formula; space group; theory; remark; result
ordered In₀.₂₅Ga₀.₇₅Sb; Amm2, orthorhombic; DFT (PBE); -; "unit-cell volume 505.9 Å³; number of atoms in the cell 16"
CaCo2Zn3; P6/mmm; DFT (r2SCAN); -; "conventional cell volume 96.24 Å³; number of formula units Z 1"
NaMgAs; P4/nmm, tetragonal; PET-OMAD-S+D3(BJ) (machine-learned potential); -; conventional cell volume (6 atoms) 128.6 Å³
CsSbTeO6; Imma; hybrid DFT (HSE06); -; conventional cell volume (Z = 4) 533.2 Å³
TlTiTaO₅; Pnma, orthorhombic; DFT (r2SCAN); -; "volume of the unit cell (32 atoms) 464.3 Å³; volume per atom 14.51 Å³"
LiTi2C; R-3m; DFT (PBEsol); -; "volume of the unit cell (hexagonal axes) 179.0 Å³; number of atoms in the cell 12; volume per atom 14.91 Å³"
Cs₂RbKCd₄Sb₂As₂; P1, triclinic; DFT (r2SCAN); -; "unit cell volume 798.8 Å³; number of formula units Z 2"
Ti₃Mo₂Cu; P4/mmm, tetragonal; EAM (force field); -; cell volume V (6 atoms) 95.93 Å³
La3AsOS2; C2/m; DFT (r2SCAN); -; "unit cell volume (Z = 4) 707.4 Å³; volume per atom 25.26 Å³"
MnWB₄; Immm, orthorhombic; DFT (r2SCAN); doubtful; conventional cell volume (Z = 2) 102.5 Å³
La₂PtSe; P4/mmm, tetragonal; hybrid DFT (HSE06); -; volume of the unit cell (4 atoms) 112.7 Å³
RuRh₂Ga₃; P4/mmm, tetragonal; PET-OMat-S (machine-learned potential); -; unit cell volume (6 atoms) 83.67 Å³
Mn2Sb2Te5; P-3m1; PBE+D3(BJ); -; volume of the unit cell (9 atoms) 247.8 Å³
Ni₂PtAl₃; P3m1, trigonal; rVV10; -; "volume of the conventional unit cell (Z = 1) 83.63 Å³; volume per atom 13.94 Å³"
SiS₂; P2₁/c, monoclinic; r2SCAN+rVV10; -; "volume of the unit cell 562.3 Å³; number of atoms in the cell 24; volume per atom 23.43 Å³"
FeCo₅Zn₂; I4/mmm, tetragonal; PET-OMat-S (machine-learned potential); -; cell volume V (Z = 2) 186.2 Å³
Ho₄RhTl; F4̄3m, cubic; DFT (r2SCAN); -; "conventional cell volume 2481 Å³; number of formula units Z 16; volume per atom 25.84 Å³"
Zn₃TlFeO₆; R3m, rhombohedral; PET-OMat-S (machine-learned potential); -; "volume of the conventional unit cell (hexagonal axes, Z = 3) 423.6 Å³; volume per atom 12.84 Å³"
HfTeSe; P3m1, trigonal; optB86b-vdW; -; "unit cell volume (Z = 1) 82.23 Å³; volume per atom 27.41 Å³"
PtSeTe; P3m1, trigonal; DFT (PBE); -; cell volume (Z = 1) 69.99 Å³
Ga₃B₂P₅; Imm2, orthorhombic; DFT (r2SCAN); -; volume of the unit cell (Z = 2) 329.5 Å³
Sr₂Sb₂S₅; Pca2₁, orthorhombic; r2SCAN+rVV10; -; unit cell volume (72 atoms) 1929 Å³
NbF₂; P4₂/mnm, tetragonal; DFT (r2SCAN); -; "volume of the conventional unit cell 89.40 Å³; number of atoms in the cell 6; volume per atom 14.90 Å³"
TaNbP2; Pmm2; DFT (PBE); -; "unit cell volume 63.99 Å³; number of formula units Z 1"
ScGaAlN₃; P3m1, trigonal; DFT (PBE); -; volume of the conventional unit cell (6 atoms) 59.49 Å³
Ni₃AlB₆O₁₅; R3, rhombohedral; PBE+U; -; "conventional cell volume (hexagonal axes) 812.2 Å³; number of formula units Z 3"
PtSi; P6₃mc, hexagonal; DFT (PBE); -; volume of the unit cell (4 atoms) 78.18 Å³
Zr2TaNb5O12; P1; DFT (r2SCAN); -; "conventional cell volume 280.9 Å³; number of formula units Z 1"
Na₄Au₂PSb; Amm2, orthorhombic; HISS; -; "cell volume 384.0 Å³; number of formula units Z 2; volume per atom 24.00 Å³"
BeMgSe₂; I4̄2d, tetragonal; DFT (r2SCAN); -; volume of the conventional unit cell (Z = 4) 341.3 Å³
Th2Fe2Cl; P63/mmc; DFT (r2SCAN); -; "unit cell volume (10 atoms) 239.5 Å³; volume per atom 23.95 Å³"
Sm₂(CN₂)₃; R3̄c, rhombohedral; r2SCAN+rVV10; -; volume of the conventional unit cell (hexagonal axes, Z = 6) 1142 Å³